DFT results

Sc₂CoAuC (P4/mmm) / r²SCAN / calculated band-gap energy (incl. SOC): 0.00 eV
ordered Sr₀.₅Ca₀.₅Sn (Pmc2₁) / r²SCAN / calculated band-gap energy (incl. SOC): 0.00 eV
TiPt3Cu2 (Cmmm) / r²SCAN / calculated band-gap energy (incl. SOC): 0.00 eV
CuBSe₁.₅S₀.₅ (I4̄2d), randomly substituted solid solution / HSE06 / calculated band-gap energy (incl. SOC): 2.37 eV / calculated band-gap bowing: 0.50 eV